Holes in ScSeS (C2/m, No. 12) was studied in r2SCAN + spin-orbit coupling (remark: The undoped crystal's own electrons and holes change the coefficient by 10 μV/K or more up to 10¹⁹ per cm³ at 600 K and up to 10²⁰ at 900 K, and the second set's often at heavier doping and lower temperature too. Those values hang on the gap, and on giving electrons and holes the same relaxation time. r2SCAN usually makes a gap too narrow. HSE06 gives these bands a gap of 0.89 eV), where its Seebeck coefficient α for a doping density of 1e+18/cm³ at 600 K equals 78 μV K⁻¹, its Seebeck coefficient α for a doping density of 1e+19/cm³ at 600 K equals 380 μV K⁻¹, its Seebeck coefficient α for a doping density of 1e+20/cm³ at 600 K equals 282 μV K⁻¹ and its Seebeck coefficient α for a doping density of 1e+21/cm³ at 600 K equals 132 μV K⁻¹.